Simulation summary

crystal; symmetry; theory; volume-normalized absorption cross section of a small nanosphere in water (400–700 nm) [μm²/μm³]; volume-normalized absorption cross section of a small nanosphere in water (700–1350 nm) [μm²/μm³]
Ru₂MgLaGe₂; P4mm; DFT-r2SCAN; 14; 3.4
Zn₃Pd₂Sc₂; C2/m; DFT-r2SCAN; 23; 5.0
Ga₄Au₃RhCa₂; P4̄m2; DFT-r2SCAN; 23; 4.2
Sn₃RuY; I4mm; DFT-r2SCAN; 14; 4.1
SnLa₄Te₂S; Imma; r2SCAN+rVV10; 18; 12
Zn₂Ir; I4/mmm; DFT-r2SCAN; 17; 6.2
Ga₅Pt₂Ba; Immm; DFT-r2SCAN; 19; 4.1
Ga₉In₂Ca₃; Immm; DFT-r2SCAN; 9.8; 4.7
RhCrO₄; I4₁md; r2SCAN+U; 10; 12
BaMgPdGe2; I-4m2; DFT-r2SCAN; 19; 10
In₂RhMg₂; Ibam; DFT-r2SCAN; 18; 3.5
Zn₂Au₂Ca₃P₄; P3̄m1; DFT-r2SCAN; 7.3; 1.9
Sn₅Cu₆Ca₃; Immm; DFT-r2SCAN; 17; 5.3
AuAgTe₂; C2/m; r2SCAN+rVV10; 26; 3.0
Zn₃Ta₃C; Fd3̄m; DFT-r2SCAN; 13; 4.8
Pd₅SiSb; P4/mmm; DFT-r2SCAN; 18; 4.9
GaRh₅Mg₄; P4/mmm; DFT-r2SCAN; 24; 6.4
Mg4Ga15Al; P4/mmm; DFT-r2SCAN; 3.1; 0.70
BiGaInCa; Pmmm; r2SCAN+rVV10; 13; 2.7
Heusler GaTiRu₂; -; DFT-r2SCAN; 6.4; 5.7
Hf₂Se₃; C2/m; DFT-r2SCAN; 22; 11
Al₂Pd₄LaCa; P6̄m2; DFT-r2SCAN; 27; 5.5
Ir₁₂LaB₆; R3̄m; DFT-r2SCAN; 11; 4.0
Au₈CuPt₂; C2/m; DFT-r2SCAN; 21; 4.8